| crystal | symmetry | case | functional | remark | result |
|---|---|---|---|---|---|
| Sr6CaZr(BO3)6 | No. 148 | substitutional Li on the Sr site | r²SCAN with HSE06 band edges | further charges may be stable | zero phonon line (electron capture at charge 0) 4.44 eV; relaxation energy (electron capture at charge 0) 1.40 eV; mean phonon energy (electron capture at charge 0) 83 meV; lower bound on the Huang Rhys factor (electron capture at charge 0) 16.8; classical barrier to nonradiative capture (electron capture at charge 0) 1.64 eV; emission peak if radiative (electron capture at charge 0) 3.04 eV |
| ordered SnTe0.25S1.75 | No. 156 | sheet, 2 layers | r²SCAN+D3(BJ) | - | cleavage energy 0.30 J/m2 |
| Ti3WC4 | No. 166 | - | r²SCAN | - | states at the Fermi level 0.23 per eV per atom |
| BaMg2Ir | No. 63 | - | r²SCAN | - | unscreened plasma energy of free electrons 3.67 eV; least unscreened plasma energy over polarisations 3.15 eV; lowest plasmon 7.74 eV; plasmonic quality −ε1/ε2 at 633 nm 0.25; sunlight absorbed by an opaque piece 45 %; daylight through a 10 nm film 33 % |